DFT results

| formula | space group | system | functional | remark | result |
|---|---|---|---|---|---|
| chalcopyrite InAlAs2 | I-42d | As on Al's site, in the growth that favours it most | r²SCAN+rVV10 with HSE06 band edges | - | defect formation energy E^f for a mid-gap Fermi level 1.41 eV |
| Co1 Ga1 Ru2 Sc4 | R$\bar{3}$m | - | r2SCAN | - | ⟨V$_{Bader}$⟩(Sc) 10.6 Å³; ⟨V$_{Bader}$⟩(Co) 18.9 Å³; ⟨V$_{Bader}$⟩(Ru) 25.5 Å³; ⟨V$_{Bader}$⟩(Ga) 21.3 Å³ |
| HfCu4Zn4 | I4/mmm | - | r2SCAN | - | mean atomic volume 13.7 Å3/atom |
| cobalt antimony sulfide | Pbca | hole carriers | r²SCAN with spin–orbit coupling | The undoped crystal's own electrons and holes change the coefficient by 10 μV/K or more up to 10¹⁹ per cm³ at 600 K and up to 10²⁰ at 900 K, and the second set's often at heavier doping and lower temperature too. Those values, of which some even have their sign reversed, hang on the gap, and on giving electrons and holes the same relaxation time. r2SCAN usually makes a gap too narrow. HSE06 gives these bands a gap of 1.32 eV | Seebeck coefficient S at room temperature and doping concentration 1e+18 cm⁻³ 651 uV/K; Seebeck coefficient S at room temperature and doping concentration 1e+19 cm⁻³ 453 uV/K; Seebeck coefficient S at room temperature and doping concentration 1e+20 cm⁻³ 259 uV/K; Seebeck coefficient S at room temperature and doping concentration 1e+21 cm⁻³ 98 uV/K |
| Lu6Ge4O17 | P2/c | O vacancy, site 2e at 0 0.53 0.25, in the growth that favours it most | r²SCAN with HSE06 band edges | further charges may be stable | energy of formation for net charge +2 with the electron chemical potential at the VBM -3.72 eV; energy of formation for net charge +1 with the electron chemical potential at the VBM -0.86 eV; energy of formation for net charge 0 with the electron chemical potential at the VBM 0.36 eV |
| C1 In2 Zr6 | Fm$\bar{3}$m | - | r2SCAN | - | maximum local magnetic moment 0.13 μB; magnetisation μ$_{0M}$ 0.15 T; magnitude of the spin polarisation of the Fermi-level density of states 47 %; magnetic energy difference ΔE = E$_{other}$ − E$_{FM}$ (lowest-energy other order) 10 meV per magnetic atom |
| amorphous arsenic-tellurium-selenium (15 at.% As, 34 at.% Te and 51 at.% Se) | - | - | r²SCAN+rVV10 | a learned potential made the glass | average Z*(As) 1.71 e; average Z*(Se) -0.93 e; average Z*(Te) 0.65 e |
| Bi3 Mn1 S8 Tl4 | R$\bar{3}$m | - | r²SCAN+rVV10 | - | magnetisation μ$_{0M}$ 0.13 T; spin polarisation at the Fermi level 48 % |
| Mg1 Pb1 S2 | Pmc2$_1$ | - | PBEsol | - | calculated E$_g$^dir 2.084 eV |
| Ag1 Ba2 O6 Sb1 | I4/m | - | revTPSS | doubtful | hole effective mass (harmonic mean over directions) 2.021 m0 |
| ScGa on 4H-SiC(0001) | - | - | r²SCAN with HSE06 band edges | this method failed its lab check | n-type Schottky barrier 1.38 eV; p-type Schottky barrier 1.76 eV |
| Cs2 F6 V1 | Immm | - | r²SCAN+U | - | a-axis hole mass m$_h$,a 23 m0 |
| ZrCuSn | P63mc | +1% biaxial strain in the (0001) plane | MGGAC | - | density of electronic states g(E) within roughly 0.2 eV on either side of the Fermi level 0.336 states/eV per atom |
| Cu2 S3 Se1 Si1 Zn1 | Cm | - | r2SCAN | - | copper phonon band centre 121 cm^-1; zinc phonon band centre 140 cm^-1; silicon phonon band centre 369 cm^-1; selenium phonon band centre 169 cm^-1; sulfur phonon band centre 283 cm^-1 |
| NiMn$_x$Rh$_{1-x}$F$_6$ (x = 0.75) | R$\bar{3}$ | random solid solution | r²SCAN+U | - | mixing energy 0.6 meV/atom; symmetric Margules parameter W 0.028 eV per shared site; net spin magnetic moment per atom 0.56 μB per atom; mass per unit volume 4.30 g cm⁻³; relative excess volume V^E/V$_{Vegard}$ 0.0 % |
| β-indium monoselenide | P6$_3$/mmc | substitutional antimony impurity at the selenium site, in the growth that favours it most | r²SCAN+rVV10 with HSE06 band edges | - | defect formation energy E^f for a mid-gap Fermi level 0.98 eV |
| Cu1 Na4 O6 Po1 | C2/c | - | r2SCAN | - | distance to the convex hull 0.0 meV/atom; cohesive energy 3.67 eV per atom; mass per unit volume 5.16 g cm⁻³; spin-orbit-corrected formation energy per atom -1.332 eV per atom |
| RaCaAs2 | P-6m2 | - | r²SCAN+rVV10 | - | formation energy from the elements -1.21 eV per atom |
| thorium nitride bromide | P4/nmm | substitutional carbon impurity at the nitrogen site, in the growth that favours it most | r²SCAN+rVV10 with HSE06 band edges | further charges may be stable | energy of formation for net charge +3 with the electron chemical potential at the VBM -3.32 eV; energy of formation for net charge +2 with the electron chemical potential at the VBM -1.50 eV; energy of formation for net charge +1 with the electron chemical potential at the VBM 0.65 eV; energy of formation for net charge 0 with the electron chemical potential at the VBM 1.61 eV; energy of formation for net charge -1 with the electron chemical potential at the VBM 2.99 eV |
| Ag1 Cu2 P1 S4 | Pmn2$_1$ | - | r2SCAN | - | formation energy from the elements -0.34 eV per atom |
| As4 B1 Ga1 Sb2 | P3m1 | - | r2SCAN | - | mass per unit volume 5.097 g cm⁻³; average distance from each atom to its closest neighbor 2.421 Å; unit-cell edge length a 3.775 Å; c 16.47 Å; mean distance between the antimony site and the 4 closest atoms 2.892 Å |
| Nb1 Ni4 P4 Ti4 | I4/m | - | r2SCAN | - | real part ε$_1$ of the complex permittivity for 633 nm light 3.3; ε″(633 nm) 18 |
| Hf2TiNi3PdAs4 | Pm | - | r2SCAN | - | mean atomic volume 15.9 Å3/atom |
| Sn2PtS4Se2 | C2/m | +1% biaxial strain in the (100) plane | HSE06+D3(BJ) | - | calculated E$_g$^dir 1.853 eV |